{"formula": "HgLi₂GeO₄", "sg": "I-42m, tetragonal", "xc": "r2SCAN", "average volume per atom [Å3/atom]": 11.8}
{"formula": "CuLiS", "sg": "P4/nmm, tetragonal", "xc": "r2SCAN", "average volume per atom [Å3/atom]": 13.9}
{"formula": "Cr2NiP", "sg": "I-4", "xc": "r2SCAN", "average volume per atom [Å3/atom]": 12.4}
{"formula": "Mg3Zn3N4", "sg": "I213", "xc": "HSE06", "average volume per atom [Å3/atom]": 11.8}